crystal; symmetry; case; functional; remark; result
cubic NaBaTiBiO6; F-43m; -; rMS-RPBEl; doubtful; hole conductivity effective mass (directional harmonic mean) 1.375 mₑ
RbYO2; P63/mmc; -; DFT (r2SCAN); doubtful; hole conductivity effective mass (directional harmonic mean) 1.579 mₑ
monoclinic Sn3Ge3Se2Te4; Cm; -; rev-vdW-DF2; doubtful: the gap is so narrow that the bands may be inverted; hole conductivity effective mass (directional harmonic mean) 0.181 mₑ
orthorhombic K2Pt3Se4; Fmmm; -; vdW-DF3-opt2; doubtful: it relaxed to a cell whose proportions differ from the given one's by over 8%; hole conductivity effective mass (directional harmonic mean) 0.390 mₑ
orthorhombic Mg2Hg2SSeTe2; Cmm2; -; revTPSS; -; hole conductivity effective mass (directional harmonic mean) 0.199 mₑ
rhombohedral PbHg2ZnS4; R3m; -; DFT (r2SCAN); -; hole conductivity effective mass (directional harmonic mean) 0.371 mₑ
MnRh2S4; Fd-3m; -; DFT-LDA; -; "hole conductivity effective mass (directional harmonic mean) 1.417 mₑ; largest atomic spin magnetic moment 3.933 Bohr magnetons"
MgCl2 (anhydrous magnesium chloride); -; nanosheet, both in-plane lattice constants changed by -0.5%; DFT (r2SCAN); -; "hole conductivity effective mass (directional harmonic mean) 0.953 mₑ; strain-induced change in total energy 0.504 meV/atom; average in-plane stress σ2D (+ tensile, − compressive) -0.279 N/m"
monoclinic Ga3Al3Sb2PAs3; Cm; uniaxial strain ∥ [100]: -3%; SCAN; -; hole conductivity effective mass (directional harmonic mean) 0.167 mₑ
trigonal Bi2CN2O2; P-3m1; -; WC; -; hole conductivity effective mass (directional harmonic mean) 0.977 mₑ
rhombohedral Bi2ScAlO6; R3; -; DFT (r2SCAN); doubtful; hole conductivity effective mass (directional harmonic mean) 2.326 mₑ
monoclinic C2H8CdI2N4Se2; P21/c; using the C2H8CdI2N4S2 cell parameters; r2SCAN+D3(BJ); -; hole conductivity effective mass (directional harmonic mean) 3.116 mₑ
rhombohedral Li2MgCdN2; R3m; -; mTASK; -; hole conductivity effective mass (directional harmonic mean) 0.652 mₑ
trigonal Mg2HgZn3O6; P3m1; -; r2SCAN+rVV10; doubtful: the gap is so narrow that the bands may be inverted; hole conductivity effective mass (directional harmonic mean) 0.555 mₑ
C12H8AgN5O3; C2; -; r2SCAN+D3(BJ); -; hole conductivity effective mass (directional harmonic mean) 3.980 mₑ
XeF4; I4/m; at 4 GPa; r2SCAN+D3(BJ); -; "hole conductivity effective mass (directional harmonic mean) 2.165 mₑ; Voigt–Reuss–Hill shear modulus 20.67 GPa; E_Hill 53.54 GPa; second-order elastic constant C11 85.82 GPa; second-order elastic constant C12 35.93 GPa"